* VWMo₆ (space group P4/mmm): r2SCAN ħω_p,a 7.0 eV, plasma energy along the c axis 6.9 eV